DFT results

Compound  Functional  Sommerfeld parameter γ [mJ/(mol K²)]  measured
Mo (molybdenum)  PBEsol+DMFT  1.532  Sommerfeld coefficient = 1.83 mJ/(mol K²)